According to r2SCAN+rVV10, amorphous N39H31Si30 at 2.412 g/cm³ (remark: a learned potential made the glass) has a Young's modulus of 122.692 GPa, a mean bond length of 1.753 Å, a formation energy of -0.717 eV/atom and a pressure of 2.060 GPa.